First-principles data

| Compound | Symmetry | Theory | Result |
|---|---|---|---|
| ScTaNi2Pt4 | Pmm2 | r2SCAN meta-GGA | Sc 3d PDOS at EF (states/eV/Sc atom) 0.37; Ta 5d PDOS at EF (states/eV/Ta atom) 0.51; Ni 3d PDOS at EF (states/eV/Ni atom) 0.84; Pt 5d PDOS at EF (states/eV/Pt atom) 0.25 |
| monoclinic F7 K2 W1 | C2/c | r²SCAN+U | electron effective mass in a direction tilted 9 degrees from the c axis 13 m₀; electron effective mass at 9° from the normal to the bc plane 17 m₀; effective mass of electrons along the crystallographic b axis 44 m₀ |